HfTiV2O8 [Cmm2] | DFT-PBE (remark: another spin order may be lower) | net moment: 2.00 μB/formula unit
Li4Ni3Cu2Ge3 [P3m1] | DFT (r2SCAN) | total magnetic moment per formula unit: 0.00 μB
AcPd2Pb [Pmma] | r2SCAN+rVV10 | net magnetic moment: 0.00 μB/formula unit
Ba2FeInO5 [Imma] | r2SCAN+U | magnetic moment: 0.00 μB per formula unit